Computed values

Pb(111) deposited on diamond-structured C(110) | r2SCAN+rVV10 (remark: this method failed its lab check) | interface separation energy 2.03 J m⁻² | W<sub>ad</sub> (capped at 2γ_metal) 0.93 J m⁻² | wetting angle θ 0 ° [observed: Pb on C (graphite): work of adhesion 0.075 J/m² (liquid metal, contact angle)]